Simulation summary

When rhombohedral Ti3VC3N (R3m) is calculated with PET-OMat-S (machine-learned potential), the lowest zone-centre optic mode frequency (negative when imaginary) is 152.5 cm-1.